{"formula": "orthorhombic AgSbS", "sg": "Pmn2_1, no. 31", "case": "lattice fixed to that of CuSbS", "xc": "DFT (r2SCAN)", "density of states within about 0.2 eV of the Fermi level [states/eV per atom]": 0.304}
{"formula": "Ba2MgUTe5", "sg": "Cmc21", "xc": "r2SCAN+rVV10", "field gradient Vzz (Mg) [×10²¹ V/m²]": 1.58, "field gradient's asymmetry (Mg)": 0.54, "quadrupole coupling size (Mg) [MHz]": 7.59, "highest NQR line (Mg) [MHz]": 2.17}
{"formula": "rhombohedral Ba3Pt7Cu2", "sg": "R-3m, no. 166", "xc": "DFT (r2SCAN)", "mean Bader charge (Ba) [e]": 1.28, "mean Bader charge (Pt) [e]": -0.61, "mean Bader charge (Cu) [e]": 0.23}
{"formula": "zinc blende MgS", "case": "F_{S}", "xc": "r2SCAN with HSE06 band edges", "unpaired electrons (charge +1)": 0.00, "unpaired electrons (charge 0)": 1, "unpaired electrons (charge -1)": 0.00}
{"formula": "tetragonal CeSnO4", "sg": "P4/mmm, no. 123", "case": "under biaxial strain of -4.5% in the (001) plane, other dimensions fixed", "xc": "SevenNet-l3i5 (machine-learned potential)", "lowest optical phonon at the zone centre (negative if imaginary) [cm⁻¹]": -168.8}
{"formula": "RbVO2(IO3)2", "sg": "P-1", "case": "electrons", "xc": "r2SCAN+SOC", "remark": "The electrons are so heavy that they may hop rather than move in bands, which the calculation assumes", "highest power factor over relaxation time (300 K) [×10¹⁰ W/(m K² s)]": 5.4, "highest power factor over relaxation time (600 K) [×10¹⁰ W/(m K² s)]": 5.6, "highest power factor over relaxation time (900 K) [×10¹⁰ W/(m K² s)]": 5.0}
{"formula": "cubic MnCoIrGa", "sg": "F-43m, no. 216", "xc": "DFT (r2SCAN)", "interband ε2 (0.5 eV)": 30, "interband ε2 (0.75 eV)": 23, "interband ε2 (1 eV)": 17, "interband ε2 (1.25 eV)": 20, "interband ε2 (1.5 eV)": 18, "interband ε2 (2 eV)": 23}
{"formula": "tetragonal AgMg2GaTe4", "sg": "I-42m, no. 121", "xc": "hybrid DFT (HSE06)", "electronic permittivity": 6.44, "refractive index": 2.54, "birefringence": 0.040, "reflectance below the gap": 0.189, "electronic polarisability [Å³ per formula unit]": 39.1}
{"formula": "chalcopyrite BeSiAs2", "sg": "I-42d", "case": "neutral Si vacancy, Si-rich", "xc": "DFT (r2SCAN)", "remark": "ends as As on Si's site beside a vacancy of As", "change of net moment [μB]": 0.0}
{"formula": "LaGe/Cd2SeTe(001) Schottky junction", "xc": "DFT (r2SCAN)", "interface energy [J/m²]": -0.94}
{"formula": "CsFeSb", "sg": "P4/nmm", "case": "at 8 GPa", "xc": "DFT (PBEsol)", "net moment [μB per atom]": 0.0}
{"formula": "Y2TeSe", "sg": "P63/mmc", "xc": "r2SCAN+rVV10", "permittivity at 633 nm (ε1)": -6.1, "permittivity at 633 nm (ε2)": 13}